Simulation summary

Crystal & Space group & Case & Theory & Result \\
\hline
Mg4SnGe & R-3m & holes & HSE06 with spin–orbit coupling & highest power factor over relaxation time (300 K) 6.4 ×10¹⁰ W/(m K² s); highest power factor over relaxation time (600 K) 22 ×10¹⁰ W/(m K² s); highest power factor over relaxation time (900 K) 45 ×10¹⁰ W/(m K² s) \\
La$_2$AgSi$_3$ & No. 44 & - & DFT-r2SCAN & states at the Fermi level 0.49 per eV per atom \\
Sr$_2$FeAlO$_5$ & No. 36 & - & r²SCAN+U & energy above hull 90 meV/atom; density 4.81 g/cm³ \\
HfSnS$_2$Se$_2$ & No. 164 & -1% biaxial strain in the (0001) plane & r²SCAN+D3(BJ) & theoretical band gap 0.40 eV \\
Ti$_3$N$_2$ & No. 164 & - & DFT-r2SCAN & permittivity at 633 nm (ε1) -4.8; permittivity at 633 nm (ε2) 25 \\
orthorhombic AlInN$_2$(100) [wurtzite (11-20)] grown on rhombohedral NaLuS$_2$(10-14) & - & - & r²SCAN+rVV10 & work of separation 2.02 J/m²; shortest distance across 2.21 Å; interface dipole 0.249 eV \\
Ba$_2$CoTiO$_6$ & No. 12 & - & r²SCAN+U & mean electron effective mass 39.00 electron masses \\
SrCa$_2$As$_2$ & No. 164 & conduction-band electrons & HSE06 with spin–orbit coupling & Seebeck coefficient at 900 K (doping 1e+18 per cm³) -701 μV/K; Seebeck coefficient at 900 K (doping 1e+19 per cm³) -503 μV/K; Seebeck coefficient at 900 K (doping 1e+20 per cm³) -308 μV/K; Seebeck coefficient at 900 K (doping 1e+21 per cm³) -134 μV/K \\